Computed values

According to r2SCAN+rVV10, BaMg$_{2}$P$_{2}$ (10-11) covered by HgI$_{2}$ (001) has an ideal work of separation of 0.52 J/m^2, a shortest nearest-neighbour distance across the interface of 2.57 Å and a dipole-induced potential shift at the interface of 1.69 eV. At the r2SCAN+rVV10 level, CuInS$_{2}$ (101) covered by Cu$_{2}$MgSiSe$_{4}$ (010), coincidence cell 2 shows an ideal work of separation of 0.322 J/m^2, a shortest nearest-neighbour distance across the interface of 2.24 Å and a dipole-induced potential shift at the interface of -0.357 eV. At the r2SCAN+rVV10 level, P42/nmc ZrO2(100) on C2/m SrBi2O4(100) shows an ideal work of separation of 0.908 J/m^2, a shortest nearest-neighbour distance across the interface of 2.24 Å and a dipole-induced potential shift at the interface of 0.822 eV. At the r2SCAN+rVV10 level, P-3m1 HfS2(0001) on I-42d AgAlS2(110) shows an ideal work of separation of 0.20 J/m^2, a shortest nearest-neighbour distance across the interface of 3.33 Å and a dipole-induced potential shift at the interface of -0.01 eV. According to r2SCAN+rVV10, Mo$_{3}$Ge (110) covered by BaNbO$_{3}$ (100), coincidence cell 2 has an ideal work of separation of 3.22 J/m^2, a shortest nearest-neighbour distance across the interface of 2.05 Å and a contact potential difference V$_{CPD}$ of -1.44 eV. At the r2SCAN+rVV10 level, Ba$_{4}$Ta$_{2}$O$_{9}$ (0001) covered by TiSi$_{2}$ (001) [Fddd] (remark: this method failed a lab check: work of separation) shows an ideal work of separation of 0.244 J/m^2. At the r2SCAN+rVV10 level, SrNb$_{6}$O$_{16}$ (010) covered by Sr$_{2}$ZnN$_{2}$ (001) shows an ideal work of separation of 2.41 J/m^2, a shortest nearest-neighbour distance across the interface of 1.89 Å and a dipole-induced potential shift at the interface of -3.92 eV. According to r2SCAN+rVV10, Ca$_{3}$PN (110) covered by GaAs (110) has an ideal work of separation of 0.57 J/m^2, a shortest nearest-neighbour distance across the interface of 2.86 Å and a dipole-induced potential shift at the interface of 2.31 eV. According to r2SCAN+rVV10, cubic BN (110) covered by ZnV$_{2}$O$_{6}$ (10-1) has an ideal work of separation of 1.09 J/m^2, a shortest nearest-neighbour distance across the interface of 1.47 Å and a dipole-induced potential shift at the interface of -0.59 eV. According to r2SCAN+rVV10, rhombohedral GeTe (11-20) covered by SnTe (100) has an ideal work of separation of 0.516 J/m^2, a shortest nearest-neighbour distance across the interface of 2.97 Å and a dipole-induced potential shift at the interface of -0.335 eV. According to r2SCAN+rVV10, I-42m Zr3GeO8(001) on P2/c InNbO4(010) has an ideal work of separation of 2.30 J/m^2, a shortest nearest-neighbour distance across the interface of 2.18 Å and a dipole-induced potential shift at the interface of 0.845 eV. At the r2SCAN+rVV10 level, SrMg$_{2}$As$_{2}$ (0001) covered by Ti$_{3}$Al (0001) (remark: this method failed a lab check: work of separation) shows an ideal work of separation of 1.56 J/m^2. At the r2SCAN+rVV10 level, Fm-3m CoSi2(111) on Fm-3m Ir(100) shows an ideal work of separation of 4.87 J/m^2, a shortest nearest-neighbour distance across the interface of 2.27 Å and a contact potential difference V$_{CPD}$ of -0.48 eV. According to r2SCAN+rVV10, MgMoN$_{2}$ (10-12) covered by LiF (100) has an ideal work of separation of 0.701 J/m^2, a shortest nearest-neighbour distance across the interface of 2.05 Å and a dipole-induced potential shift at the interface of -1.47 eV. At the r2SCAN+rVV10 level, NiTe$_{2}$ (0001) covered by In (101) shows an ideal work of separation of 0.810 J/m^2, a shortest nearest-neighbour distance across the interface of 3.08 Å and a contact potential difference V$_{CPD}$ of -0.689 eV. According to r2SCAN+rVV10, CaNb$_{2}$O$_{4}$ (100) covered by Hg$_{2}$GeSe$_{4}$ (001) has an ideal work of separation of 1.28 J/m^2 and a shortest nearest-neighbour distance across the interface of 2.63 Å.